Ti₂Al₃ [Fdd2, No. 43] / r²SCAN / energy above hull: 44 meV/atom / cohesive energy: 4.45 eV/atom / states at Fermi level: 0.50 per eV per atom / unenhanced Sommerfeld coefficient: 5.85 mJ/(mol K²) / density: 3.67 g/cm³
Rh6Zn5B [Immm] / r²SCAN / energy above hull: 83 meV/atom / cohesive energy: 4.22 eV/atom / states at Fermi level: 0.43 per eV per atom / unenhanced Sommerfeld coefficient: 12.2 mJ/(mol K²) / density: 10.39 g/cm³
SrIr₂SnSb [P4/nmm, No. 129] / r²SCAN / energy above hull: 17 meV/atom / cohesive energy: 4.94 eV/atom / states at Fermi level: 0.57 per eV per atom / unenhanced Sommerfeld coefficient: 6.65 mJ/(mol K²) / density: 10.79 g/cm³ / formation energy with spin-orbit coupling: -0.547 eV/atom
Mg₆ZnVO₈ [P4/mmm, No. 123] / r2SCAN+U / isochoric heat capacity (50 K): 13 J/(mol K) / isochoric heat capacity (100 K): 82 J/(mol K) / isochoric heat capacity (200 K): 227 J/(mol K) / isochoric heat capacity (298 K): 302 J/(mol K) / isochoric heat capacity (600 K): 371 J/(mol K) / isochoric heat capacity (1000 K): 389 J/(mol K)
NiPtO₃ [R3̄, No. 148] / r2SCAN+U / vibrational entropy (50 K): 4.0 J/(mol K) / vibrational entropy (100 K): 18.5 J/(mol K) / vibrational entropy (200 K): 53.5 J/(mol K) / vibrational entropy (298 K): 86.0 J/(mol K) / vibrational entropy (600 K): 159.0 J/(mol K) / vibrational entropy (1000 K): 219.5 J/(mol K)
LaAl₁₂O₁₉ [P6₃mc, No. 186] / r²SCAN / energy above hull: 68 meV/atom / cohesive energy: 6.41 eV/atom / states at Fermi level: 0.11 per eV per atom / unenhanced Sommerfeld coefficient: 8.0 mJ/(mol K²) / density: 4.26 g/cm³
CaRh₄In [F4̄3m, No. 216] / r²SCAN / energy above hull: 85 meV/atom / cohesive energy: 4.68 eV/atom / states at Fermi level: 0.72 per eV per atom / unenhanced Sommerfeld coefficient: 10.26 mJ/(mol K²) / density: 9.28 g/cm³
Fe₃SnGe [R3̄m, No. 166] / r²SCAN / isochoric heat capacity (50 K): 29.5 J/(mol K) / isochoric heat capacity (100 K): 75.5 J/(mol K) / isochoric heat capacity (200 K): 108.5 J/(mol K) / isochoric heat capacity (298 K): 117.0 J/(mol K) / isochoric heat capacity (600 K): 122.5 J/(mol K) / isochoric heat capacity (1000 K): 124.0 J/(mol K)
LiGaW₂O₈ [P2/c, No. 13] / r²SCAN / isochoric heat capacity (50 K): 28 J/(mol K) / isochoric heat capacity (100 K): 83 J/(mol K) / isochoric heat capacity (200 K): 170 J/(mol K) / isochoric heat capacity (298 K): 218 J/(mol K) / isochoric heat capacity (600 K): 272 J/(mol K) / isochoric heat capacity (1000 K): 289 J/(mol K)
a-As₅Sb₂₅Se₂₅Te₄₅ / r2SCAN+rVV10 (remark: a learned potential made the glass) / vibrational entropy at 300 K: 5.83 k_B per atom / zero-point energy: 18.9 meV/atom
tungsten monohydride (WH) [P6₃/mmc, No. 194] / r²SCAN / energy above hull: 191 meV/atom / cohesive energy: 4.96 eV/atom / states at Fermi level: 0.29 per eV per atom / unenhanced Sommerfeld coefficient: 1.38 mJ/(mol K²) / density: 17.48 g/cm³ / formation energy with spin-orbit coupling: 0.198 eV/atom
SrGa₂Se₂S₂ [Cccm, No. 66] / r2SCAN+rVV10 / isochoric heat capacity (50 K): 53.9 J/(mol K) / isochoric heat capacity (100 K): 106.4 J/(mol K) / isochoric heat capacity (200 K): 149.1 J/(mol K) / isochoric heat capacity (298 K): 161.7 J/(mol K) / isochoric heat capacity (600 K): 171.5 J/(mol K) / isochoric heat capacity (1000 K): 173.6 J/(mol K)